Crystal  Space group  Case  Theory  Remark  Highest phonon wavenumber at q = 0 (without LO–TO splitting) [cm⁻¹]
ZrNiSn  P63mc  -  MACE-MPA-0 (machine-learned potential)  without LO-TO splitting  216
Mg2Hg2S3Te  Cmmm  -  GGA-PBEsol  without LO-TO splitting  232
L12 TaCo3  Pm-3m  biaxial ε∥ = -0.75%, (001) plane  PET-MAD-S 1.6 (machine-learned potential)  without LO-TO splitting  269
Hg3ZnSe4  Amm2  -  GGA-PBEsol  without LO-TO splitting  189
MgZn3Se2Te2  Cmm2  -  PET-MAD-S 1.6 (machine-learned potential)  without LO-TO splitting  287
NbPtCu4  F-43m  (110)-plane biaxial strain: +1.6%, cell clamped out of plane  GGA-PBEsol  without LO-TO splitting  365
In2Au4AsBi  Fmmm  in the In2Au4SbBi lattice  PET-OMat-S (machine-learned potential)  without LO-TO splitting  120
RhNiAl2  Fm-3m  -  PET-OMat-S (machine-learned potential)  without LO-TO splitting  323